Calculated properties

At the PBEsol level, trigonal Ba$_3$ZrTi$_2$O$_9$ in No. 164 shows an average ε$_∞$ of 6.014, a n$_∞$ (orientational average) of 2.452 and a refractive index difference n$_e$ − n$_o$ of -0.006.